With r2SCAN+rVV10, we obtain for BaAg2F5 [C2/m] a field gradient Vzz (Ag) of -4.88 ×10²¹ V/m², a field gradient's asymmetry (Ag) of 0.53, a field gradient Vzz (Ba) of 1.67 ×10²¹ V/m², a field gradient's asymmetry (Ba) of 0.40, a quadrupole coupling size (Ba) of 9.51 MHz and a highest NQR line (Ba) of 4.88 MHz.

With DFT (r2SCAN), we obtain for Sr<sub>2</sub>Rh<sub>4</sub>IrSb<sub>3</sub> [P-4m2] a field gradient Vzz (Sr) of 1.47 ×10²¹ V/m², a field gradient's asymmetry (Sr) of 0.86, a quadrupole coupling size (Sr) of 10.9 MHz and a highest NQR line (Sr) of 1.70 MHz.

With DFT (r2SCAN), we obtain for MnGa<sub>2</sub>SeS<sub>3</sub> [P1] a field gradient Vzz (Mn) of 2.05 ×10²¹ V/m², a field gradient's asymmetry (Mn) of 0.69, a quadrupole coupling size (Mn) of 16.4 MHz, a highest NQR line (Mn) of 4.56 MHz, a field gradient Vzz (Se) of -20.7 ×10²¹ V/m² and a field gradient's asymmetry (Se) of 0.70.

With DFT (r2SCAN), we obtain for K<sub>2</sub>WO<sub>2</sub>F<sub>4</sub> [C2/m] a field gradient Vzz (O) of -5.78 ×10²¹ V/m², a field gradient's asymmetry (O) of 0.01, a quadrupole coupling size (O) of 3.58 MHz, a highest NQR line (O) of 1.07 MHz, a field gradient Vzz (F) of -7.89 ×10²¹ V/m² and a field gradient's asymmetry (F) of 0.93.

Calculations on La<sub>5</sub>CoSb<sub>2</sub> [Pbam] with r2SCAN+rVV10 yield a field gradient Vzz (Co) of 14.7 ×10²¹ V/m², a field gradient's asymmetry (Co) of 0.23, a quadrupole coupling size (Co) of 150 MHz, a highest NQR line (Co) of 31.9 MHz, a field gradient Vzz (Sb) of 3.48 ×10²¹ V/m² and a field gradient's asymmetry (Sb) of 0.73.

Calculations on AgZn<sub>14</sub>Ga [Amm2] with DFT (r2SCAN) yield a field gradient Vzz (Ag) of 6.99 ×10²¹ V/m², a field gradient's asymmetry (Ag) of 0.14, a field gradient Vzz (Ga) of 10.2 ×10²¹ V/m², a field gradient's asymmetry (Ga) of 0.20, a quadrupole coupling size (Ga) of 42.1 MHz and a highest NQR line (Ga) of 21.2 MHz.

Calculations on CuGaAl<sub>4</sub>Se<sub>8</sub> [P-42m] with DFT (r2SCAN) yield a field gradient Vzz (Cu) of -1.78 ×10²¹ V/m², a field gradient's asymmetry (Cu) of 0.00, a quadrupole coupling size (Cu) of 9.49 MHz, a highest NQR line (Cu) of 4.75 MHz, a field gradient Vzz (Ga) of -0.60 ×10²¹ V/m² and a field gradient's asymmetry (Ga) of 0.00.

With DFT (r2SCAN), we obtain for Cs2Pt3O8 [C2/m] a field gradient Vzz (Cs) of -20.1 ×10²¹ V/m², a field gradient's asymmetry (Cs) of 0.17, a quadrupole coupling size (Cs) of 1.67 MHz and a highest NQR line (Cs) of 0.357 MHz.

Calculations on C<sub>19</sub>H<sub>12</sub>F<sub>6</sub>O [Pc] with r2SCAN+rVV10 yield a field gradient Vzz (O) of -16.7 ×10²¹ V/m², a field gradient's asymmetry (O) of 0.13, a quadrupole coupling size (O) of 10.4 MHz and a highest NQR line (O) of 3.10 MHz.

With DFT (r2SCAN), we obtain for Y<sub>4</sub>NiS<sub>3</sub> [P2/c] a field gradient Vzz (Ni) of -2.30 ×10²¹ V/m², a field gradient's asymmetry (Ni) of 0.70, a quadrupole coupling size (Ni) of 9.00 MHz and a highest NQR line (Ni) of 4.86 MHz.

With DFT (r2SCAN), we obtain for Cs<sub>2</sub>AgPdF<sub>6</sub> [Fm-3m] a field gradient Vzz (Cs) of 0.00 ×10²¹ V/m², a field gradient Vzz (Ag) of 0.00 ×10²¹ V/m², a field gradient Vzz (Pd) of 0.00 ×10²¹ V/m², a field gradient Vzz (F) of 16.3 ×10²¹ V/m² and a field gradient's asymmetry (F) of 0.00.

Calculations on K<sub>2</sub>ReI<sub>2</sub>Br<sub>4</sub> [C2/m] with r2SCAN+rVV10 yield a field gradient Vzz (K) of 0.195 ×10²¹ V/m², a field gradient's asymmetry (K) of 0.17, a quadrupole coupling size (K) of 0.284 MHz, a highest NQR line (K) of 0.143 MHz, a field gradient Vzz (Re) of 4.21 ×10²¹ V/m² and a field gradient's asymmetry (Re) of 0.03.

Calculations on Cu<sub>2</sub>Si [C2/m] with DFT (r2SCAN) yield a field gradient Vzz (Si) of -2.57 ×10²¹ V/m² and a field gradient's asymmetry (Si) of 0.23.

Calculations on Hf<sub>7</sub>ZrO<sub>16</sub> [P-1] with DFT (r2SCAN) yield a field gradient Vzz (Zr) of 5.54 ×10²¹ V/m², a field gradient's asymmetry (Zr) of 0.06, a quadrupole coupling size (Zr) of 23.6 MHz and a highest NQR line (Zr) of 7.06 MHz.

Calculations on Zr<sub>3</sub>TaRu<sub>4</sub> [R-3m] with DFT (r2SCAN) yield a field gradient Vzz (Ta) of -1.65 ×10²¹ V/m², a field gradient's asymmetry (Ta) of 0.00, a quadrupole coupling size (Ta) of 127 MHz and a highest NQR line (Ta) of 27.1 MHz.

With DFT (r2SCAN), we obtain for LaCdAsO [P4/nmm] a field gradient Vzz (As) of 5.35 ×10²¹ V/m², a field gradient's asymmetry (As) of 0.00, a quadrupole coupling size (As) of 40.2 MHz, a highest NQR line (As) of 20.1 MHz, a field gradient Vzz (O) of -0.091 ×10²¹ V/m² and a field gradient's asymmetry (O) of 0.00.